First-principles data

- TiF4 [P-1]: r²SCAN+rVV10 hole effective mass at 5 degrees from the crystallographic c direction 5.1 m₀, mh* (12° from b) 20 m₀, hole effective mass at 6° from the a* axis 32 m₀
- Hg2ZnS3(010) [Cmc21], terminated by S over Hg2ZnS2, from the bulk band edges: DFT-r2SCAN surface ionization potential 5.97 eV
- Zr4ZnGaN2 [P-6m2]: DFT-r2SCAN plasma energy 2.86 eV, RMS Fermi velocity 3.74 ×10⁵ m/s, resistivity–mean free path product (ρλ) 23.9 ×10⁻¹⁶ Ω m², minimum plasma energy ħω_p 2.42 eV, largest principal plasma frequency 3.05 eV, resistivity × MFP along the best axis 21.9 ×10⁻¹⁶ Ω m²
- monoclinic NiP2 [C2/c], biaxially strained by +3% in the (010) plane, cell otherwise fixed: DFT-HSE06 (remark: doubtful: the k-points may have missed a band edge, or a crossing of bands) theoretical direct band gap 1.457 eV [observed: unstrained NiP2 (monoclinic, C2/c): band gap = 0.5 eV (polycrystal, thermal gap, extrapolated to 0 K, resistivity versus temperature)]
- TiCu2Al3 [Cmmm]: DFT-r2SCAN average interband ε₂ between 800 and 2500 nm 22
- Sr3MoO6 [P21/c], F_O defect, 4e (0.4, 0.24, 0.06): r²SCAN with HSE06 band edges (remark: further charges may be stable) ZPL (h⁺ capture at q = 0) 2.93 eV, Franck–Condon shift for hole capture at charge 0 0.92 eV, average vibrational quantum for hole capture by a center of charge 0 77 meV, lower bound on the HR factor for hole capture at charge 0 11.9, classical activation barrier to radiationless hole capture at a centre of charge 0 1.10 eV, PL peak position for radiative hole capture by the 0 charge state 2.01 eV
- RbNF6 [R-3]: DFT-r2SCAN (remark: without LO-TO splitting) maximum zone-center phonon frequency (no LO-TO splitting) 690 cm⁻¹
- Zr2AlN MAX phase: Meep, on r²SCAN WGP ER (λ = 365 nm) 25.0 dB, pass-axis transmittance of the wire grid at 365 nm 66 %
- Na8GeSi6O18 [R-3m]: DFT-HSE06 theoretical bandgap energy 6.18 eV
- Au(SeO3)Cl [P-1], interstitial O: r²SCAN+rVV10 with HSE06 band edges (remark: further charges may be stable) transition level ε(0/1+) measured from the VBM 0.54 eV, transition level ε(0/1+) measured down from the CBM 2.22 eV
- LiInTe2(110) [I-42d]: r²SCAN+rVV10 surface formation energy 0.43 J/m^2
- elpasolite Cs2AgBiCl6: DFT-r2SCAN ΔHf -1.59 eV/atom
- Sr3Al2N4(010) [Pnna], terminated by a half layer of SrAl over N: DFT-r2SCAN surface formation energy 1.23 J/m^2
- DyAlGe [Cmcm]: DFT-r2SCAN stiffness coefficient c44 55.3 GPa, stiffness coefficient c55 47.9 GPa, stiffness coefficient c66 86.5 GPa
- MgPt [Pm-3m]: DFT-r2SCAN optical dielectric constant (real part, 633 nm) -12, imaginary part of the dielectric constant at a wavelength of 633 nm 15
- Al7P2AsSb4 [R3m], Pb_Al defect (site 3 of 7), 1-in-28 replacement: DFT (LDA) (remark: doubtful: the moment doesn't fit the electron count, so bands are partly filled on this k-mesh) total magnetic moment per cell 0.572 μB, maximum local spin moment 0.172 μB
- Ti6Mn5Pt [Immm], (001) surface, ending in Ti2Mn2 over Ti2Mn2 and, on the other side, ending in Ti2MnPt over Ti2Mn2: DFT-r2SCAN γ_avg 1.90 J/m^2, mean surface stress (fxx + fyy)/2 (tension positive) -0.5 N/m
- CrCoAs2 [Pmn21]: DFT-r2SCAN dNN(Co–As) 2.44 Å, dNN(Cr–As) 2.44 Å
- ordered MnFeCoGa0.5Al0.5 [P-4m2]: DFT-r2SCAN CIE 1976 lightness 79, CIELAB a* -8, b* coordinate in CIELAB colour space 10, C* (CIELAB color) 13
- RbHgBrCl2 [Cmcm]: r²SCAN+rVV10 electric field gradient (EFG) Vzz at rubidium nuclei 2.64 ×10²¹ V/m², asymmetry parameter of the electric field gradient at Rb 0.37, magnitude of e²qQ/h at the Rb site 8.52 MHz, max. NQR freq. (Rb) 4.35 MHz, electric field gradient (EFG) Vzz at bromine nuclei -19.4 ×10²¹ V/m², asymmetry parameter of the electric field gradient at Br 0.02
- C4H4CuN3O3 [Pnma]: DFT-HSE06 theoretical bandgap energy 2.18 eV
- U3PuN4 [Cmmm]: DFT-r2SCAN DOS at EF with SOC 0.80 per eV per atom
- Mg2AgIn [Pmm2]: DFT-r2SCAN optical absorption per unit volume of a small spherical particle in water between 400 and 700 nm 9.1 μm²/μm³, optical absorption per unit volume of a small spherical particle in water between 700 and 1350 nm 2.2 μm²/μm³
- Fe4Ni3Si [Immm]: DFT-r2SCAN optical absorption per unit volume of a small spherical particle in water between 400 and 700 nm 15 μm²/μm³, optical absorption per unit volume of a small spherical particle in water between 700 and 1350 nm 4.9 μm²/μm³
- ordered Na1.5Li0.5PuO3 [C2/m]: r²SCAN+U ΔHf -2.64 eV/atom
- P21/m MoTe2(001) on Cmce P(010): r²SCAN+rVV10 with HSE06 band edges (remark: this method failed a lab check: a barrier's change between two metals on one substrate) electron Schottky barrier 0.398 eV, hole Schottky barrier -0.00481 eV
- SbF5 [C2/c], conduction-band electrons: r²SCAN+SOC Seebeck coefficient α for a doping density of 1e+18/cm³ at 600 K -562 uV/K, Seebeck coefficient α for a doping density of 1e+19/cm³ at 600 K -365 uV/K, Seebeck coefficient α for a doping density of 1e+20/cm³ at 600 K -179 uV/K, Seebeck coefficient α for a doping density of 1e+21/cm³ at 600 K -56 uV/K
- F-43m SiGe (110) covered by Fd-3m LaRh2 (110): r²SCAN+rVV10 shortest interatomic distance across the interface 2.31 Å, interface dipole potential -1.48 eV
- NaNi(CO3)(SO4) [P21]: r²SCAN+U ΔHf -1.52 eV/atom
- Sc7Hf [Fm-3m]: DFT-r2SCAN ΔHf 0.11 eV/atom
- MnPtPaO6 [C2/c], at 300 K: DFT-r2SCAN κL ∥ a (within one 100 nm grain) 4.7 W/(m·K), κL along b in a single 100 nm grain 3.3 W/(m·K), grain-interior phonon thermal conductivity parallel to c at 100 nm grain size 3.5 W/(m·K)
- BaRu2BP [I4mm], neutral Ba vacancy, 25-atom cell, from the pure elements: DFT (LDA) (remark: doubtful: it includes the strain energy of another functional's geometry) E_form 3.69 eV